Simulation summary

gold trisulfide in Fdd2; SevenNet-l3i5 (machine-learned potential); unit cell volume: 887.4 Å³; number of atoms in the cell: 40
FrAgHgS2 in I-4m2; PET-MAD-S 1.6+D3(BJ) (machine-learned potential); unit cell volume (Z = 2): 274.1 Å³; volume per atom: 27.41 Å³
AgAl4 in P-6m2; SevenNet-l3i5 (machine-learned potential); unit cell volume (Z = 2): 167.2 Å³; volume per atom: 16.72 Å³
Ru2IrNiSi8 in P2/m; DFT (r2SCAN); unit cell volume: 173.9 Å³; number of atoms in the cell: 12; volume per atom: 14.49 Å³
cubic disilver oxide in Pn-3m; r2SCAN+rVV10; unit cell volume (6 atoms): 105.7 Å³; volume per atom: 17.62 Å³
V8Ir in I4/mmm; hybrid DFT (HSE06); unit cell volume: 234.4 Å³; number of atoms in the cell: 18
SbInSe3 in P21/m; PET-OMAD-S (machine-learned potential); unit cell volume (Z = 2): 264.1 Å³
Pd6In5 in P3m1; DFT (r2SCAN); unit cell volume: 198.3 Å³; number of atoms in the cell: 11; volume per atom: 18.03 Å³
cubic barium zirconium oxide; DFT (PBEsol); unit cell volume (5 atoms): 73.01 Å³
C16 Zr2Ni in I4/mcm; hybrid DFT (HSE06); unit cell volume (12 atoms): 219.4 Å³
Ge2Si3C5 in R3m; DFT (PBEsol); unit cell volume (hexagonal axes): 341.2 Å³; number of formula units Z: 3
ZrCuSi2 in P4/nmm; DFT (r2SCAN); unit cell volume: 123.8 Å³; number of formula units Z: 2
MgScAlO4 in R3m; hybrid DFT (HSE06); unit cell volume (hexagonal axes): 225.3 Å³; number of formula units Z: 3; volume per atom: 10.73 Å³
La5Ru2Pt in I4/mcm; DFT (r2SCAN); unit cell volume (32 atoms): 849.3 Å³
AgIn2 in P4/mmm; r2SCAN-L; unit cell volume (Z = 1): 70.83 Å³
1T-palladium ditelluride; SevenNet-0 (machine-learned potential); unit cell volume (3 atoms): 76.92 Å³
RbNaSc2Cl8 in R-3; r2SCAN+rVV10; unit cell volume (hexagonal axes, 36 atoms): 1022 Å³
RaSrO2 in R-3m; DFT (r2SCAN); unit cell volume (hexagonal axes, 12 atoms): 242.2 Å³
Sr2TiO3F2 in P4/nmm; DFT (r2SCAN); unit cell volume (Z = 2): 224.0 Å³
Pb4Se3Te in R3m; DFT (PBEsol); unit cell volume (hexagonal axes): 914.9 Å³; number of formula units Z: 3
YBiNb2O8 in C2; DFT (r2SCAN); unit cell volume: 306.2 Å³; number of formula units Z: 2
Ca2Al5Si in P4/mmm; DFT (PBEsol); unit cell volume: 150.0 Å³; number of atoms in the cell: 8
Hg9Po4Se5 in I-4m2; r2SCAN+rVV10; unit cell volume: 1180 Å³; number of atoms in the cell: 36; volume per atom: 32.79 Å³
ZnGaNS in Pmc2_1; DFT (PBEsol); unit cell volume (Z = 2): 119.4 Å³; volume per atom: 14.92 Å³